With r²SCAN, we obtain for Sc₂S₃ (space group Fddd) (+1.2% isotropic strain within the (001) plane) a volume per atom of 21.7 A^3/atom. Calculations on Lu2NCl3 (space group C2/m) with r2SCAN+rVV10 yield a volume per atom of 21.1 A^3/atom. Calculations on Nb₄Ta (space group I4/mmm) with r2SCAN+SOC yield a volume per atom of 18.0 A^3/atom. Calculations on ScNaCs₂Cl₆ double perovskite (space group Fm3̄m) (+2% isotropic strain within the (001) plane) with r²SCAN yield a volume per atom of 29.9 A^3/atom. Calculations on RuIrCaGe₂ (space group I4̄m2) with LDA yield a volume per atom of 17.4 A^3/atom. Calculations on HgLaSi (space group P6₃/mmc) with GGA-PBEsol yield a volume per atom of 24.0 A^3/atom. Calculations on SnTaSSe₃ (space group P3m1) with r2SCAN+D3(BJ) yield a volume per atom of 23.4 A^3/atom. Calculations on PaFeAsO₅ (space group C2/c) with r2SCAN+U yield a volume per atom of 16.0 A^3/atom. With r2SCAN+U, we obtain for Na2BiPuO6 (space group R3) a volume per atom of 14.3 A^3/atom. With SOGGA11, we obtain for Rb₂TeBr₄I₂ (space group I4/m) a volume per atom of 52.2 A^3/atom. With r2SCAN+U, we obtain for PtZnCuO₄ (space group Imma) a volume per atom of 11.1 A^3/atom. Calculations on Sb₂STe₂ (space group C2/m) with r2SCAN+D3(BJ) yield a volume per atom of 29.8 A^3/atom. Calculations on AlGa₅Cd₃AgN₆ (space group P3m1) with r²SCAN yield a volume per atom of 13.6 A^3/atom. Calculations on CrBaO₃ (space group C222₁) with r2SCAN+U yield a volume per atom of 12.8 A^3/atom. With PET-OMAD-S (machine-learned potential), we obtain for Sn₂Mg (space group P6̄2m) a volume per atom of 24.5 A^3/atom. Calculations on SnHfZn₂Mg₂O₈ (space group C2/m) with r2SCAN+rVV10 yield a volume per atom of 11.5 A^3/atom.